We ran r2SCAN meta-GGA on amorphous Ni59Al22Nb12W7 (remark: a learned potential made the glass; some cells are partly ordered; this method failed its lab check) and found that its total thermal conductivity κ at 300 K is 5.31 W/m-K, its electron thermal conductivity at 300 K is 4.61 W/m-K and its lattice thermal conductivity at 300 K is 0.70 W/m-K.
When amorphous Zr67Ni26Al7 is calculated with r2SCAN meta-GGA (remark: a learned potential made the glass; this method failed its lab check), the total thermal conductivity κ at 300 K is 4.93 W/m-K, the electron thermal conductivity at 300 K is 4.35 W/m-K and the lattice thermal conductivity at 300 K is 0.58 W/m-K.
When amorphous W70Si30 is calculated with r2SCAN meta-GGA (remark: a learned potential made the glass; this method failed its lab check), the total thermal conductivity κ at 300 K is 4.75 W/m-K, the electron thermal conductivity at 300 K is 4.24 W/m-K and the lattice thermal conductivity at 300 K is 0.51 W/m-K.
We ran r2SCAN meta-GGA on amorphous W$_{56}$B$_{10}$N$_{34}$ (at.%) (remark: a learned potential made the glass; this method failed its lab check) and found that its total thermal conductivity κ at 300 K is 3.47 W/m-K, its electron thermal conductivity at 300 K is 2.96 W/m-K and its lattice thermal conductivity at 300 K is 0.51 W/m-K.
When Zr$_{54}$Ti$_{24}$Ni$_{22}$ glass (at.%) is calculated with r2SCAN meta-GGA (remark: a learned potential made the glass; this method failed its lab check), the total thermal conductivity κ at 300 K is 5.08 W/m-K, the electron thermal conductivity at 300 K is 4.47 W/m-K and the lattice thermal conductivity at 300 K is 0.61 W/m-K.